{"formula": "Sr2SiS4", "sg": "P21", "xc": "r2SCAN", "E_f [eV per atom]": -1.8}
{"formula": "CsBi3O5", "sg": "R3m", "xc": "r2SCAN", "E_f [eV per atom]": -1.0}